| Crystal | Space group | System | Method | κ_L along a in a single 100 nm grain [W/(m K)] | Grain-interior phonon thermal conductivity parallel to b at 100 nm grain size [W/(m K)] | κ_L along c in a single 100 nm grain [W/(m K)] |
|---|---|---|---|---|---|---|
| CsDyS2 | P63/mmc | at 300 K | r²SCAN+rVV10 | 3.4 | 3.4 | 1.6 |